Calculated properties

Within r2SCAN, TmFePt$_{4}$ [No. 216] (remark: 4f moments left out) is found to have a magnetic moment per atom of 0.00 μ_B/atom.
tetragonal Ta$_{3}$B$_{2}$(100) covered by A15 Cr$_{3}$Si(100) was studied in r2SCAN+rVV10, where its work of separation equals 5.28 J/m^2, its shortest interfacial contact distance equals 2.02 Å and its work function of the film minus that of the substrate equals -0.55 eV.